Tl₂OsCl₃Br₃ in No. 42 / GGA-PBE (remark: another spin order may be lower) / net magnetic moment: 1.99 μB/formula unit
Hf4VS6Se4 in P3m1 / rVV10 (remark: another spin order may be lower) / net moment: 1.04 μB per formula unit
Zr₃Tl₂N₂ in No. 186 / r²SCAN+rVV10 / total spin moment: 0.00 μB/formula unit
Fe₇GaAl₄ in No. 164 / r²SCAN / magnetic moment per formula unit: 16.69 μB
Sr₅Cu₆O₈ in No. 229 / r²SCAN / magnetic moment per formula unit: 0.00 μB
AgErSe₂ in No. 19 / r²SCAN (remark: 4f moments left out) / total spin moment: 0.00 μB/formula unit
magnesium pyrovanadate in No. 15 / HSE / magnetic moment: 0.00 μB per formula unit
SrPt₂Ge₂ in No. 129 / r²SCAN / total spin moment: 0.00 μB/formula unit
Mg₃Se₂S in No. 36 / r²SCAN+rVV10 / net magnetic moment: 0.00 μB/formula unit
Cs₇RbTe₂S₁₀ in No. 1 / r²SCAN+rVV10 / total spin moment: 0.00 μB per formula unit
SrLaMn₂Sn₂ in No. 99 / r²SCAN / net moment per formula unit: 0.00 μB
cerium fluorosulfide in No. 129 / DFT-LDA / total spin moment: 0.88 μB per formula unit
CuAu₃H in No. 129 / r²SCAN / net moment per formula unit: 0.00 μB
Ag₂GaAlO₄ in No. 164 / r²SCAN+rVV10 / net magnetic moment: 0.00 μB per formula unit
VFe₃ in No. 225 / revTPSS / magnetic moment: 4.94 μB/formula unit
PbHfF6 in R-3 / r²SCAN / net moment: 0.00 μB/formula unit
gadolinium vanadate in No. 125 / r²SCAN (remark: other calculations of this phase find no net moment) / magnetic moment: 7.00 μB per formula unit
WCr₂Al in No. 225 / r²SCAN / magnetic moment: 3.0 μB/formula unit
Na₂LiNi₃O₆ in No. 2 / RPBE (remark: other calculations of this phase find no net moment) / magnetic moment: 3.0 μB per formula unit
UIrZn in P-62m / r²SCAN / total spin moment: 2.49 μB per formula unit
U2Ga3Al in P-6m2 / r²SCAN / net magnetic moment per formula unit: 0.00 μB
Mn₃PtSb₂ in No. 122 / r²SCAN / net moment: 5.06 μB per formula unit
CaMnSb2 in P4/nmm / TM (remark: not the ground state) / total magnetic moment: 3.42 μB/formula unit
indium orthoborate in No. 190 / r²SCAN / net magnetic moment: 0.00 μB/formula unit
In₂CrF₅ in No. 2 / r²SCAN+U / total spin moment: 3.00 μB/formula unit
ThCo2P2 in P4/nmm / r²SCAN / total magnetic moment: 0.00 μB/formula unit
YTeCl in No. 12 / r²SCAN+rVV10 / magnetic moment per formula unit: 0.00 μB
CaMn₂Si₄O₁₂ in No. 5 / GGA-PBEsol (remark: another spin order may be lower) / magnetic moment: 8.00 μB/formula unit
ScNiGe in No. 62 / r²SCAN+rVV10 / magnetic moment: 0.00 μB per formula unit
BaAl₄Te₇ in No. 31 / r²SCAN / total spin moment per formula unit: 0.00 μB
magnesium silicon phosphide in No. 33 / r²SCAN+rVV10 / magnetic moment per formula unit: 0.00 μB
CrTiAs₂ in No. 164 / r²SCAN / magnetic moment: 0.00 μB/formula unit